Simulation summary

r2SCAN meta-GGA predicts that intermetallic Ti4V2Mo5 in P-1 has a net magnetization of 0.00 μB per atom.
r2SCAN meta-GGA gives Zr2Co2Ga in C2/c a net magnetization of 0.00 μB per atom.
PBE0 gives LuBeF5 in Pnma a net magnetization of 0.00 μB per atom.
r2SCAN meta-GGA predicts that CeNiGe2 in Cmcm has a net magnetization of 0.00 μB per atom.
r2SCAN meta-GGA predicts that V5Cr5Ge6 in Cm has a net magnetization of 0.04 μB per atom.
r2SCAN meta-GGA gives Tl2PaWO6 in Fm-3m a net magnetization of 0.10 μB per atom.
r2SCAN meta-GGA predicts that the barium copper plutonium oxide Ba2CuPuO6 in I4/m has a net magnetization of 0.00 μB per atom.
r2SCAN meta-GGA gives intermetallic ZrMn2 in P63/mmc a net magnetization of 0.00 μB per atom.
r2SCAN meta-GGA gives Ag2CdSnTe4 in Pc a net magnetization of 0.00 μB per atom.
r2SCAN meta-GGA gives intermetallic Zr2Ni7 in C2/m a net magnetization of 0.00 μB per atom.
HSE12s predicts that intermetallic CoNi4 in I4/mmm has a net magnetization of 1.09 μB per atom.
r²SCAN+U gives CrRhTaO6 in P42nm a net magnetization of 0.22 μB per atom.
vdW-DF-cx gives the (101) surface of Ta5Mn4Rh in P4/mmm (11.8 Å film) a net magnetization of 0.33 μB per atom.
r2SCAN meta-GGA gives intermetallic NbVAu in Cm a net magnetization of 0.00 μB per atom.
r2SCAN meta-GGA gives intermetallic Ti3IrPdIn3 in P-6 a net magnetization of 0.01 μB per atom.
HSE06+D3 predicts that RhC2O5 in P3 has a net magnetization of 0.00 μB per atom.